Calculated properties

When γ-CoO6V2 [P-1] is calculated with r2SCAN+U, the incompressibility is 100 GPa. When GeO8Ti3 [P2/m] is calculated with GW (G0W0@PBE), the calculated smallest direct gap is 3.123 eV. When cubic spinel CdCr2O4 is calculated with DFT-HSE06, the calculated band gap is 3.8 eV. We ran MACE-MPA-0 (machine-learned potential) on MnSn [P6/mmm] and found that its average volume per atom is 19 A^3/atom. When InNi5Si [P4/mmm] is calculated with DFT-r2SCAN, the plasma energy is 4.04 eV, the Fermi-surface rms average of v_F is 3.39 ×10⁵ m/s, the product of resistivity and mean free path is 11.9 ×10⁻¹⁶ Ω m², the plasma frequency along the direction where it is lowest is 3.89 eV, the maximum Drude plasma frequency is 4.34 eV and the figure of merit ρλ along the optimal transport axis is 10.2 ×10⁻¹⁶ Ω m². We ran DFT-HSE06 on Eu5O7S6V3 [Pmmn] and found that its calculated band gap is 0.0 eV. When As2Ca2Cd [Cmc2_1] (temperature: 600 K) is calculated with r2SCAN+rVV10, the 50% thermal conductivity accumulation frequency is 36 cm-1 and the 90% thermal conductivity accumulation frequency is 120 cm-1. When CoCu5 [P4/mmm] is calculated with DFT-HSE06, the net magnetization is 0.4 μB/atom. We ran DFT-r2SCAN on Cl4Li2Zn [Fd-3m] and found that its specific heat at constant volume at 298 K is 0.732 J/(g K). We ran r2SCAN+rVV10 on orthorhombic AlGaN2(100) [wurtzite (11-20)] with a cubic MgS(100) overlayer and found that its work per unit area to separate the interface into two free surfaces is 2.47 J/m2, its shortest distance across the interface is 2.07 angstrom and its interface dipole barrier is -0.703 eV. When Li2O7W2 [P-1] (temperature: 600 K) is calculated with DFT-r2SCAN, the median mean free path of heat-carrying phonons is 22 nm, the median speed of heat-carrying phonons is 2.3 km s⁻¹ and the median lifetime of heat-carrying phonons is 8.4 ps. When Cl5CuK2(312) [I4mm] is calculated with r2SCAN+rVV10 (remark: may be polar), the γ_surf is 0.3 J/m2. We ran DFT-HSE06 on As7La3Li12 [P1] and found that its calculated minimum direct energy gap is 1.24 eV and its calculated band-gap energy (incl. SOC) is 1.02 eV. When mobile electrons in C26H32N4O8Zn [P-1] is calculated with r2SCAN+SOC, the maximum power factor divided by relaxation time at 300 K is 6.7 ×10¹⁰ W/(m K² s), the maximum power factor divided by relaxation time at 600 K is 9.0 ×10¹⁰ W/(m K² s) and the maximum power factor divided by relaxation time at 900 K is 9.1 ×10¹⁰ W/(m K² s). When LuO12Y7 [I2_12_12_1] is calculated with DFT-r2SCAN (remark: signs depend on the cell's orientation), the electrooptic constant r52 is -0.15 pm/V, the electrooptic constant r63 is -0.09 pm/V and the electrooptic constant r41 is -0.07 pm/V. We ran r2SCAN+rVV10 on Sb3SrZn3 [P6_3/m] and found that its position of the reflectivity dip is 710 nm and its reflectance at the dip is 22 %. We ran r2SCAN+rVV10 on Br8K2Sr3 [C2/m] and found that its B/G is 3.36, its P-wave velocity V_P is 2.54 km s⁻¹, its transverse sound velocity is 1.17 km s⁻¹, its average speed of sound is 1.32 km s⁻¹, its Debye temperature is 115 K and its κ_min is 0.23 W/(m·K). We ran r2SCAN+rVV10 and r2SCAN on Ga2GeTe [I-42d] (remark: signs depend on the cell's orientation) and found that its piezoelectric strain constant d14 is 7.6 pC/N and its piezoelectric strain constant d36 is 8.5 pC/N. We ran r2SCAN+rVV10 on CuScTe2 [P2/m] and found that its B/G is 1.94, its P-wave velocity V_P is 3.86 km s⁻¹, its transverse sound velocity is 2.13 km s⁻¹, its average speed of sound is 2.37 km s⁻¹, its Debye temperature is 241 K and its κ_min is 0.52 W/(m·K). When Pd2SiZn [Cmcm] is calculated with DFT-r2SCAN, the ρλ along the worst axis is 22.7 ×10⁻¹⁶ Ω m². We ran DFT-r2SCAN on GaMgSn2 [P4/mmm] and found that its plasma energy is 8.99 eV, its Fermi-surface rms average of v_F is 13.5 ×10⁵ m/s, its product of resistivity and mean free path is 8.65 ×10⁻¹⁶ Ω m², its plasma frequency along the direction where it is lowest is 7.62 eV, its maximum Drude plasma frequency is 9.59 eV and its figure of merit ρλ along the optimal transport axis is 7.77 ×10⁻¹⁶ Ω m². When NaPb2Pt [Cmcm] is calculated with DFT-r2SCAN, the R at λ = 450 nm is 50 %, the R at λ = 550 nm is 51 %, the R at λ = 633 nm is 55 % and the R at λ = 650 nm is 56 %. When La4PSTe2(111) [P2/m] (top layer 2 La, then PTe2S) is calculated with r2SCAN+rVV10, the γ_surf is 0.7 J/m2. When a Mg_Al center in Al7N8Sc [Cm] (crystallographic site 2a located at 0.51, 0, 0.01) is calculated with r2SCAN with HSE06 band edges (remark: further charges may be stable), the full width at half maximum of the emission band at 300 K for electron capture at charge 0 is 0.52 eV.